{"compound": "Pt₃AuAs₈", "space_group": "No. 148", "method": "r²SCAN", "bulk modulus [GPa]": 137}
{"compound": "Y2WO6", "space_group": "P212121", "method": "r²SCAN", "gap slope with pressure [meV/GPa]": 5.1, "calculated gap slope with log volume [eV]": -0.76, "calculated least direct gap slope with log volume [eV]": -0.76, "hydrostatic bulk modulus [GPa]": 148}
{"compound": "Ba5H4S2", "space_group": "R-3m", "method": "r2SCAN+rVV10", "states at the Fermi level [per eV per atom]": 0.36}
{"compound": "RbCrTe₂", "space_group": "No. 164", "method": "r2SCAN+rVV10", "energy above hull [meV/atom]": 0.0, "cohesive energy [eV/atom]": 3.19, "density [g/cm³]": 5.32, "formation energy with spin-orbit coupling [eV/atom]": -0.788}
{"compound": "Mg₂Rh", "space_group": "No. 164", "method": "PET-OMat-S (machine-learned potential)", "lowest optical phonon at the zone centre (negative if imaginary) [cm⁻¹]": 92.65}
{"compound": "CaSn₂Br₆", "space_group": "No. 12", "method": "r2SCAN+rVV10", "elastic constant (C44) [GPa]": 10.3, "elastic constant (C55) [GPa]": 9.3, "elastic constant (C66) [GPa]": 15.5, "elastic constant (C15) [GPa]": 1.8, "elastic constant (C25) [GPa]": 2.9, "elastic constant (C35) [GPa]": 4.8}
{"compound": "non-crystalline 64.7HfO₂–11.6Al₂O₃–19.7ZrO₂–4Nb₂O₅ (mol%)", "method": "r2SCAN+rVV10", "remark": "a learned potential made the glass", "Cahill-Pohl minimum thermal conductivity at 300 K [W/(m K)]": 0.98, "Cahill-Pohl minimum thermal conductivity at high temperature [W/(m K)]": 1.1, "longitudinal speed of sound [km/s]": 5.18, "transverse speed of sound [km/s]": 2.68}
{"compound": "1L GaS/PdBi₂", "method": "r2SCAN+rVV10 with HSE06 band edges", "remark": "this method failed a lab check: a barrier's change between two contacts, against spectra", "electron barrier [eV]": 0.361, "hole barrier [eV]": 2.91}
{"compound": "MnCr2WO8", "space_group": "Cmmm", "system": "neutral Cr vacancy, 24-atom cell", "method": "HSE", "remark": "not the ground state", "density of states within about 0.4 eV of the Fermi level [states/eV per atom]": 0.005, "net spin moment of the cell [μB]": 12, "largest spin moment on one atom [μB]": 2.852}
{"compound": "HfTa₂Fe₉", "space_group": "No. 166", "method": "r²SCAN", "magnetisation [T]": 1.34, "spin polarisation at Fermi level [%]": -9}
{"compound": "AgAu₄", "space_group": "No. 87", "method": "r2SCAN+rVV10", "energy of formation [eV/atom]": 0.0}
{"compound": "Sc2HfRu3Ge3", "space_group": "Amm2", "method": "r²SCAN", "states at the Fermi level [per eV per atom]": 0.37}
{"compound": "Ag3Au4Al2", "space_group": "C2/m", "method": "r²SCAN", "field gradient Vzz (Al) [×10²¹ V/m²]": 1.32, "field gradient's asymmetry (Al)": 0.10, "quadrupole coupling size (Al) [MHz]": 4.67, "highest NQR line (Al) [MHz]": 1.40}
{"compound": "Sr₂AgAuO₄", "space_group": "No. 12", "system": "p-type conduction", "method": "HSE06+SOC", "highest power factor over relaxation time (300 K) [×10¹⁰ W/(m K² s)]": 29, "highest power factor over relaxation time (600 K) [×10¹⁰ W/(m K² s)]": 64, "highest power factor over relaxation time (900 K) [×10¹⁰ W/(m K² s)]": 87}
{"compound": "Pd₃Pt₂Bi₂", "space_group": "No. 12", "method": "r²SCAN", "states at the Fermi level [per eV per atom]": 0.59}
{"compound": "KAuSe", "space_group": "No. 63", "method": "HSE", "calculated least direct gap [eV]": 3.08, "calculated band gap with spin-orbit coupling [eV]": 2.62, "calculated least direct gap with spin-orbit coupling [eV]": 2.95}
{"compound": "ScCu₂P₂", "space_group": "No. 164", "method": "r²SCAN", "remark": "metallic, and in good metals electrons carry most of the heat", "bulk over shear modulus": 2.37, "longitudinal sound speed [km/s]": 6.06, "transverse sound speed [km/s]": 3.15, "mean sound speed [km/s]": 3.53, "Debye temperature [K]": 422, "minimum lattice thermal conductivity [W/(m K)]": 1.1}
{"compound": "C₈H₂CrN₂O₅", "space_group": "No. 15", "method": "r2SCAN+rVV10", "energy above hull [meV/atom]": 537, "cohesive energy [eV/atom]": 5.52, "density [g/cm³]": 1.78}
{"compound": "LaSnSb₂", "space_group": "No. 20", "method": "r2SCAN+rVV10", "interband ε2 (3 eV)": 17, "interband ε2 (5 eV)": 7.8}
{"compound": "ordered Hf₀.₅Ti₁.₅Zn", "space_group": "No. 123", "method": "r²SCAN", "resistivity times mean free path along worst axis [×10⁻¹⁶ Ω m²]": 41.5, "spin polarisation of current [%]": -7}
{"compound": "(112̄1)-oriented Zr₃Cu₄Si₂ surface", "space_group": "No. 189", "system": "top layer 2 Cu, then Zr", "method": "r²SCAN", "work function [eV]": 4.1}
{"compound": "KNbTe₂", "space_group": "No. 187", "method": "GGA-PBEsol", "lowest optical phonon at the zone centre (negative if imaginary) [cm⁻¹]": 88.84}
{"compound": "Ba₃HfSn₂O₉", "space_group": "No. 164", "method": "LDA+U", "static permittivity": 23}
{"compound": "ordered SiTe₀.₅Se₁.₅", "space_group": "No. 8", "method": "r2SCAN+rVV10", "highest mode slope [cm-1/GPa]": 0.8, "highest mode Gruneisen parameter": 0.02, "least Gruneisen parameter of modes from 50 cm-1": -0.11, "bulk modulus [GPa]": 11}
{"compound": "Ru4Ni", "space_group": "Immm", "system": "(001) surface, 13.1 Å film", "method": "GGA-PBEsol", "surface energy [J/m2]": 3.1}
{"compound": "C15 ZrCo₂", "system": "ε_biax = +1.5% in the (001) plane", "method": "GGA-PBEsol", "remark": "without LO-TO splitting", "top optical phonon [cm-1]": 301}
{"compound": "CaCu₂Al", "space_group": "No. 166", "system": "in the unit cell of BaCu₂Al", "method": "SevenNet-l3i5 (machine-learned potential)", "bulk modulus [GPa]": 26}
{"compound": "L12 CoPt₃", "system": "substitutional aluminum on the cobalt site, 1-in-8 replacement", "method": "BEEF-vdW", "remark": "doubtful: it includes the strain energy of another functional's geometry", "substitution energy [eV]": -2.3}
{"compound": "K₂SrCu₂Cl₆", "space_group": "No. 12", "method": "r2SCAN+rVV10", "energy above hull [meV/atom]": 74, "cohesive energy [eV/atom]": 3.61, "density [g/cm³]": 2.78}
{"compound": "GdBi₃", "space_group": "No. 194", "method": "r2SCAN+rVV10", "largest atomic moment [μB]": 7.14, "magnetisation [T]": 0.00, "size of the spin polarisation at Fermi level [%]": 0.00, "lead of parallel spins over the best other order [meV per magnetic atom]": -10}
{"compound": "BaBO3", "space_group": "P1", "system": "at 1.5 GPa", "method": "GGA-PBEsol", "remark": "doubtful: two programs disagree under PBEsol", "volume [Å³/atom]": 15}
{"compound": "(101̄)-oriented ordered Mg₀.₇₅Zn₀.₂₅O surface", "space_group": "No. 8", "system": "top layer Mg₂O₂, then MgZnO₂, from the bulk band edges", "method": "r²SCAN", "surface electron affinity [eV]": 2.4}